First-principles data

Crystal & Symmetry & Functional & Result \\
\hline
Ba2SrBi2 & P-3m1 & PET-OMat-S+D3(BJ) (machine-learned potential) & unit cell volume 220.4 Å³; number of atoms in the cell 5; volume per atom 44.07 Å³ \\
Ac3NS3 & R3c & r2SCAN & unit cell volume (hexagonal axes) 1128 Å³; number of formula units Z 6; volume per atom 26.86 Å³ \\
SnAs2Se4 & I-4m2 & PBE & unit cell volume (14 atoms) 356.9 Å³ \\
titanium monosilicide & Cmmm & r2SCAN & unit cell volume (Z = 2) 57.49 Å³ \\
TaMoO & P4/mmm & r2SCAN & conventional cell volume 38.55 Å³; number of formula units Z 1 \\
Hf4CN2 & C2/m & r2SCAN & volume of the conventional unit cell (Z = 2) 189.8 Å³ \\
CaMgNi2Ge2 & P-3m1 & r2SCAN & conventional cell volume (6 atoms) 102.0 Å³; volume per atom 17.00 Å³ \\
Sr3HfFeRuO9 & P3m1 & PBEsol & unit-cell volume 179.0 Å³; number of atoms in the cell 15 \\
CeC3O6H3 & R3m & PET-OMat-S (machine-learned potential) & unit-cell volume (hexagonal axes, Z = 3) 424.3 Å³ \\
CsAs2Te4 & P1 & r2SCAN & unit cell volume (14 atoms) 560.6 Å³ \\
MgGeSe3 & R-3 & BLYP & conventional cell volume (hexagonal axes, Z = 6) 741.3 Å³ \\
Be & P63/mmc & revTPSS & unit-cell volume (2 atoms) 15.76 Å³ \\
silver tantalate & R3c & vdW-DF2 & unit cell volume (hexagonal axes) 396.6 Å³; number of atoms in the cell 30 \\
Ag4AlGa3Se8 & P1 & PET-OMAD-S (machine-learned potential) & unit cell volume 388.5 Å³; number of atoms in the cell 16 \\
C14H10O2N2Cl2 & P-1 & r²SCAN+rVV10 & cell volume V 317.7 Å³; number of atoms in the cell 30 \\
Nb3TaCo12 & R-3m & LDA & cell volume V (hexagonal axes, 48 atoms) 539.9 Å³ \\
BaSnN2 & I-42d & PET-OMAD-S (machine-learned potential) & unit cell volume (16 atoms) 292.5 Å³ \\
BaSr2CaZr2Ti2O12 & R3m & rigid-ion Morse (force field) & unit cell volume (hexagonal axes) 794.5 Å³; number of formula units Z 3 \\
CeTeF & P63/mmc & PBEsol & volume of the conventional unit cell 133.0 Å³; number of formula units Z 2 \\
TaW2MoS8 & Pmm2 & LDA & volume of the conventional unit cell 204.6 Å³; number of atoms in the cell 12; volume per atom 17.05 Å³ \\
Ba(OH)I & Pnma & r²SCAN+rVV10 & unit cell volume (Z = 4) 393.4 Å³ \\
MgGe2O5 & P-1 & r2SCAN & cell volume V (16 atoms) 162.0 Å³ \\
Cs2HgTe & Fm-3m & LDA & cell volume V 629.5 Å³; number of atoms in the cell 16 \\
Pb2CaBiBr2Cl & P4/mmm & HISS & volume of the unit cell (7 atoms) 244.5 Å³; volume per atom 34.93 Å³ \\
SrAuZn3 & I4mm & PET-OMat-S (machine-learned potential) & volume of the unit cell (10 atoms) 214.6 Å³ \\
Cr3B2 & P4/mbm & PBEsol & unit cell volume 86.96 Å³; number of atoms in the cell 10 \\
Os3PtCu & P-3m1 & r2SCAN & unit-cell volume (Z = 4) 277.6 Å³ \\
RbK2Br3 & P-3m1 & LDA & unit cell volume 200.4 Å³; number of atoms in the cell 6; volume per atom 33.41 Å³ \\
arsenopyrite-type rhodium diphosphide & P21/c & HSE06 & unit cell volume 177.5 Å³; number of formula units Z 4 \\
CaSn(AsO4)2 & C2/m & r2SCAN & unit cell volume 325.2 Å³; number of atoms in the cell 24 \\
BaY2Zr & P-6m2 & PBEsol & cell volume 127.4 Å³; number of formula units Z 1 \\
SrPtIrO6 & P312 & r2SCAN & unit cell volume 126.8 Å³; number of atoms in the cell 9 \\